DFT results

TlPbIBr2 in #36 / HSE06 / ΔEf -0.97 eV per atom
Ta2W2O11 in #166, hafnium incorporated on the tantalum sublattice (HfTa), 1 out of 4 / LDA / M_tot per cell 1 μ_B / maximum spin magnetic moment on a single atom 0.241 μ_B
MgCd2Zn3Te6 in #8 / PBEsol (remark: without LO-TO splitting) / highest optical phonon frequency at Γ 266 cm⁻¹
Ca2Au7Ga in P-4m2 / r2SCAN / N(EF) with SOC 0.29 per eV per atom
Li2PdO2(011) covered by AlN(10-10) / r2SCAN+rVV10 / ideal work of separation (W_sep) 2.40 J/m2 / shortest film–substrate distance 1.90 angstrom / interfacial dipole 2.82 eV
Co5Pt in #38 / r2SCAN / logarithmic derivative of the magnetic moment with respect to volume 0.47 / bulk modulus −V(∂P/∂V) 227 GPa
Co3Ni in #25 / r2SCAN+SOC / magnetocrystalline anisotropy constant 0.56 MJ/m³ / anisotropy energy E_ani 0.037 meV per magnetic atom / magnetic anisotropy field HK 0.83 T / magnetic hardness parameter 0.50 / theoretical maximum energy product 564 kJ/m³ / spin part of the magnetisation 1.68 T
SbN2F5 in Immm / HSE06+D3(BJ) / conduction-band effective mass 1.23 mₑ
Rh5Cu2 in #71 / PET-OMat-S (machine-learned potential) / lowest zone-center optical phonon frequency (negative if imaginary) 71.37 cm⁻¹
Ba2Pt6InAs in #166 / r2SCAN / 5d-projected local density of states at the Fermi level per eV per barium atom 0.23 / 5d-projected local density of states at the Fermi level per eV per platinum atom 0.48 / 5s-projected local density of states at the Fermi level per eV per indium atom 0.026 / 5p-projected local density of states at the Fermi level per eV per indium atom 0.22 / 4s-projected local density of states at the Fermi level per eV per arsenic atom 0.022 / 4p-projected local density of states at the Fermi level per eV per arsenic atom 0.48
Co3GeSi2 in #191 / r2SCAN / imaginary part of the interband dielectric function at 0.5 eV 12 / imaginary part of the interband dielectric function at 0.75 eV 12 / imaginary part of the interband dielectric function at 1 eV 15 / imaginary part of the interband dielectric function at 1.25 eV 13 / imaginary part of the interband dielectric function at 1.5 eV 28 / imaginary part of the interband dielectric function at 2 eV 19
HfGe2O6 in #15, hydrogen interstitial (H_i) / HSE06 / (+1/−1) CTL above the VBM 4.33 eV / (+1/−1) CTL below the CBM 1.63 eV
BaCaMgSe3 in #63 / r2SCAN+rVV10 / magnitude of the Ca quadrupole coupling constant 0.263 MHz / position of the highest-frequency peak in the calcium NQR spectrum 0.051 MHz / magnesium electric field gradient (Vzz) -0.84 ×10²¹ V/m² / electric field gradient asymmetry η at the magnesium nucleus 0.42 / magnitude of the Mg quadrupole coupling constant 4.04 MHz / position of the highest-frequency peak in the magnesium NQR spectrum 1.18 MHz
Ba2ZnBi2(010) grown on CuInS2(101) / r2SCAN+rVV10 with HSE06 band edges / valence band offset Ev(Ba2ZnBi2) − Ev(CuInS2) 1.05 eV / conduction band offset Ec(Ba2ZnBi2) − Ec(CuInS2) -0.110 eV
CuZn2WO6 in P1 / r2SCAN and HSE06 / largest longitudinal component of the piezoelectric stress tensor in any direction 2.19 C/m² / maximum d33 over all directions 20.7 pC/N / max. piezo charge constant d (shear mode) 56.8 pC/N / hydrostatic d coefficient magnitude 28.9 pC/N / highest longitudinal piezoelectric coefficient g 57.6 mV m/N / maximum thickness-mode electromechanical coupling coefficient k_t² 4.4 %
CaSiF6 in #225 / RPA@r2SCAN / ΔEf -3.71 eV per atom [measured: CaSiF6 (tetragonal): formation enthalpy -2824 kJ/mol, or -3.659 eV/atom (298.15 K)]